Calculated properties

monoclinic RuZr2Ge in No. 11 / r2SCAN+rVV10 / unit cell volume (8 atoms): 150.0 Å³
triclinic Au3Pt9Zr9Y3Sb16 in No. 1 / DFT (r2SCAN) / unit cell volume: 873.2 Å³ / number of atoms in the cell: 40 / volume per atom: 21.83 Å³
tetragonal Pd5Co3 in No. 123 / DFT (r2SCAN) / unit cell volume: 109.3 Å³ / number of formula units Z: 1
trigonal MnGe4Te5 in No. 156 / DFT (r2SCAN) / unit cell volume: 599.2 Å³ / number of formula units Z: 2 / volume per atom: 29.96 Å³